DFT results

Q: What does PBEsol+DMFT at 600 K, paramagnetic give for Ba2CrOsO6 (barium chromium osmium oxide) [No. 186] (double counting: following, kelvin: 600)?
A: The band gap of the paramagnetic state from DMFT is 0.0 eV, the largest screened local moment along one axis from paramagnetic DMFT is 2.0 Bohr magnetons and the largest unscreened (instantaneous) local moment along one axis within DMFT is 2.56 Bohr magnetons.

Task: estimate the PBEsol+DMFT at 600 K, paramagnetic result for AgNi2O4 (silver nickel oxide) [No. 10] (double counting: following, kelvin: 600).
Answer: band gap of the paramagnetic state from DMFT 0.0 eV, largest screened local moment along one axis from paramagnetic DMFT 1.1 Bohr magnetons and largest unscreened (instantaneous) local moment along one axis within DMFT 1.49 Bohr magnetons

Task: estimate the PBEsol+DMFT at 600 K with a fixed double counting, paramagnetic result for NiCoFe2Se8 (nickel cobalt iron selenide) [No. 14] (double counting: fixed, kelvin: 600).
Answer: band gap of the paramagnetic state from DMFT 0.0 eV, m*/m_band (DMFT) 1.9, γ_DMFT per f.u. 50.0 mJ/(mol K²), largest screened local moment along one axis from paramagnetic DMFT 0.8 Bohr magnetons and largest unscreened (instantaneous) local moment along one axis within DMFT 1.62 Bohr magnetons

Task: estimate the PBEsol+DMFT at 600 K with a fixed double counting, paramagnetic result for Fe2AsSe3 [Pm] (double counting: fixed, kelvin: 600).
Answer: band gap of the paramagnetic state from DMFT 0.0 eV, m*/m_band (DMFT) 2.0, γ_DMFT per f.u. 18.8 mJ/(mol K²), largest screened local moment along one axis from paramagnetic DMFT 0.8 Bohr magnetons and largest unscreened (instantaneous) local moment along one axis within DMFT 1.78 Bohr magnetons

Task: estimate the PBEsol+DMFT at 600 K with a fixed double counting, paramagnetic result for SrV3S6 (strontium vanadium sulfide) [No. 12] (double counting: fixed, kelvin: 600).
Answer: band gap of the paramagnetic state from DMFT 0.0 eV, m*/m_band (DMFT) 2.6, γ_DMFT per f.u. 96.9 mJ/(mol K²), largest screened local moment along one axis from paramagnetic DMFT 1.3 Bohr magnetons and largest unscreened (instantaneous) local moment along one axis within DMFT 2.13 Bohr magnetons

Task: estimate the PBEsol+DMFT at 600 K with a fixed double counting, paramagnetic result for YCo4Ge2 (yttrium cobalt germanide) [No. 136] (double counting: fixed, kelvin: 600).
Answer: band gap of the paramagnetic state from DMFT 0.0 eV, m*/m_band (DMFT) 1.7, γ_DMFT per f.u. 32.0 mJ/(mol K²), largest screened local moment along one axis from paramagnetic DMFT 0.4 Bohr magnetons and largest unscreened (instantaneous) local moment along one axis within DMFT 1.51 Bohr magnetons

Q: What does PBEsol+DMFT at 600 K with U = 4.5 eV, paramagnetic give for MoKrI3 [No. 194] (u: 4.5, double counting: following, kelvin: 600)?
A: The band gap of the paramagnetic state from DMFT is 0.0 eV, the largest screened local moment along one axis from paramagnetic DMFT is 2.5 Bohr magnetons and the largest unscreened (instantaneous) local moment along one axis within DMFT is 2.79 Bohr magnetons.

Q: What does PBEsol+DMFT at 600 K with a fixed double counting, paramagnetic give for Fe3AlC (iron aluminum carbide) [No. 166] (double counting: fixed, kelvin: 600)?
A: The band gap of the paramagnetic state from DMFT is 0.0 eV, the m*/m_band (DMFT) is 2.3, the γ_DMFT per f.u. is 59.1 mJ/(mol K²), the largest screened local moment along one axis from paramagnetic DMFT is 0.9 Bohr magnetons and the largest unscreened (instantaneous) local moment along one axis within DMFT is 1.95 Bohr magnetons.

Task: estimate the PBEsol+DMFT at 600 K with U = 11 eV, paramagnetic result for Ba2MnO4F2·H2O [P-421m] (u: 11.0, double counting: following, kelvin: 600).
Answer: band gap of the paramagnetic state from DMFT 0.0 eV, largest screened local moment along one axis from paramagnetic DMFT 1.0 Bohr magnetons and largest unscreened (instantaneous) local moment along one axis within DMFT 1.92 Bohr magnetons

Q: What does PBEsol+DMFT at 600 K, paramagnetic give for CaCoH3 (calcium cobalt hydride) [No. 221] (double counting: following, kelvin: 600)?
A: The band gap of the paramagnetic state from DMFT is 0.0 eV, the m*/m_band (DMFT) is 3.5, the γ_DMFT per f.u. is 13.4 mJ/(mol K²), the largest screened local moment along one axis from paramagnetic DMFT is 0.9 Bohr magnetons and the largest unscreened (instantaneous) local moment along one axis within DMFT is 1.46 Bohr magnetons.

Task: estimate the PBEsol+DMFT at 600 K, paramagnetic result for α-manganese dioxide (double counting: following, kelvin: 600).
Answer: band gap of the paramagnetic state from DMFT 1.9 eV, largest screened local moment along one axis from paramagnetic DMFT 2.9 Bohr magnetons and largest unscreened (instantaneous) local moment along one axis within DMFT 3.13 Bohr magnetons
Measurements on MnO2 (α, I4/m) find a band gap of 1.3 eV.

Q: What does PBEsol+DMFT at 600 K, paramagnetic give for Ba5Mo2Tc2O15 (barium molybdenum technetium oxide) [No. 164] (double counting: following, kelvin: 600)?
A: The band gap of the paramagnetic state from DMFT is 1.0 eV, the largest screened local moment along one axis from paramagnetic DMFT is 2.5 Bohr magnetons and the largest unscreened (instantaneous) local moment along one axis within DMFT is 2.78 Bohr magnetons.